First-principles data

[SevenNet-l3i5 (machine-learned potential)] La2Pt3ZnSn4 (space group P-4m2), -1.5% biaxial strain in the (001) plane: volume = 23.1 Å³ per atom